DFT results

## Rb2KNpF6 in P21/c
r2SCAN meta-GGA results
magnetic moment: 0.4 μB per atom

## Ba₂FePtO₆ in Fm-3m
r²SCAN+U results
highest NQR line (O): 2.50 MHz

## MgPt₃B in R-3m
r2SCAN meta-GGA results
resistivity times mean free path along worst axis: 30.2 ×10⁻¹⁶ Ω m²

## CrVMo₂O₆ in R3, at a temperature of 600 K
r²SCAN+U results
median free path (heat carriers): 36 nm
median speed (heat carriers): 3.5 km/s
median lifetime (heat carriers): 8.7 ps

## Ga substituting for Ge or Si at the Si₀.₇₅Ge₀.₂₅/Si(001) heterointerface, 1.69 × 10¹⁴ atoms per square centimeter
r2SCAN meta-GGA results
remark: the alloy is an ordered stand-in
segregation energy (from the interior of Si): -0.15 eV
segregation energy (from the interior of Si0.75Ge0.25): 0.04 eV
partition energy (inside Si0.75Ge0.25 less inside Si): -0.18 eV

## Cu₂ZnSiTeSe₃ in Cm, negative charge carriers (e⁻)
HSE06 with spin–orbit coupling results
highest power factor over relaxation time (with a coefficient of at least 100 microvolt per K, 300 K): 3.1 ×10¹⁰ W/(m K² s)
highest power factor over relaxation time (with a coefficient of at least 100 microvolt per K, 600 K): 11 ×10¹⁰ W/(m K² s)
highest power factor over relaxation time (with a coefficient of at least 100 microvolt per K, 900 K): 25 ×10¹⁰ W/(m K² s)

## LuRuH₄ in Ama2
r2SCAN meta-GGA results
interband ε2 (3 eV): 8.3
interband ε2 (5 eV): 5.3

## La₅AgS₈ in I-4
r2SCAN meta-GGA results
volume: 24 Å³ per atom

## CaYAuSi₃ in Fmmm
r2SCAN meta-GGA results
unscreened plasma energy of free electrons: 3.43 eV
least unscreened plasma energy over polarisations: 3.02 eV
sunlight absorbed by an opaque piece: 53 %
daylight through a 10 nm film: 25 %
mean interband ε2 from 800 to 2500 nm: 16

## magnesium antimonide (0001)/thallium bismuth telluride (0001) interface
r²SCAN+rVV10 with HSE06 band edges results
valence offset (film less substrate): 0.220 eV
conduction offset (film less substrate): 0.542 eV

## lutetium(III) sulfide in Pnma, +2% strain applied along the [001] axis
HSE06 hybrid DFT results
theoretical smallest direct gap: 1.577 eV

## pyrophanite (manganese(II) titanate) in R-3, at a temperature of 300 K
r²SCAN+U results
lattice thermal conductivity (a): 8.8 W/(m K)
lattice thermal conductivity (b): 8.8 W/(m K)
lattice thermal conductivity (c): 7.5 W/(m K)

## magnesium chloride diammoniate in C2/m, vacancy on the H sublattice, 8j site at (0.19, 0.4, 0.86)
HSE06 hybrid DFT results
remark: The perfect crystal gains by a distortion that a defect or a carrier set off in another calculation, so it is probably unstable at 0 K, and these numbers are for the undistorted form
transition level above valence band (+1/0): 1.39 eV
transition level below conduction band (+1/0): 4.99 eV
transition level above valence band (0/-1): 3.23 eV
transition level below conduction band (0/-1): 3.14 eV

## MnH2Te2 in C2/m
r²SCAN+rVV10 results
permittivity at 633 nm (ε1): 4.9
permittivity at 633 nm (ε2): 7.2

## YTiGe in P4/nmm
r2SCAN meta-GGA results
states at the Fermi level per eV per atom of its element (Y 4d): 0.49
states at the Fermi level per eV per atom of its element (Ti 3d): 0.45
states at the Fermi level per eV per atom of its element (Ge 4s): 0.004
states at the Fermi level per eV per atom of its element (Ge 4p): 0.090

## GaAl₃BAs₅(11-20) slab in R3m, d_slab = 5.8 Å
HSEsol results
surface ionization energy: 5.1 eV

## Cs₃Na₂I₃Br₂ in I4/mmm
r²SCAN+rVV10 results
distance to the next valence band: 0.00 eV

## indium(III) arsenide, Ge-for-In substitution, at the allowed chemical potentials that minimize its formation energy
r²SCAN+rVV10 with HSE06 band edges results
formation energy with Fermi level in mid gap: 0.08 eV

## K₃CdMn₂F₉ in P-3m1
r²SCAN+U shifted to the HSE06 gap results
refractive index at long wavelengths: 1.48
electronic permittivity: 2.18
refractive index at 589 nm: 1.49
birefringence at long wavelengths: 0.000
birefringence at 589 nm: 0.000
Abbe number: 60

## MoPt3 in Pm-3m
r²SCAN+SOC results
density of states within about 0.2 eV of the Fermi level: 0.732 states/eV per atom
largest spin moment on one atom: 1.669 μB
largest orbital moment on one atom, in size: 0.039 μB

## Ba₄SrF₁₀(121) slab in I4/m, F-terminated, with 4 F beneath
r2SCAN meta-GGA results
outer atoms move out from slab middle (F): -0.14 Å

## Ce₂PuBr₈ in C2/m
r²SCAN+rVV10 results
energy above hull: 15 meV/atom
cohesive energy: 4.28 eV/atom
density: 5.43 g/cm³
formation energy with spin-orbit coupling: -2.048 eV/atom

## Au₂CuGa in Fm-3m
PBEsol+D3 results
theoretical band gap: 0.0 eV

## interface between HfPd₃ and 6H-SiC (0001)
r²SCAN with HSE06 band edges results
remark: this method failed its lab check
electron barrier: 1.18 eV
hole barrier: 1.73 eV